DFT results

Q: What does PBEsol give for monoclinic TiZr$_{2}$Y$_{3}$N$_{6}$ (C2/m, #12)?
A: The cell volume V (Z = 2) is 298.2 Å³ and the volume per atom is 12.43 Å³.